First-principles data

At the r²SCAN+rVV10 level, monoclinic ZrO₂ (110) with an Al (100) overlayer, lattice match 2 shows a smallest cross-interface atomic separation of 1.81 Å and an interfacial dipole energy of 1.68 eV.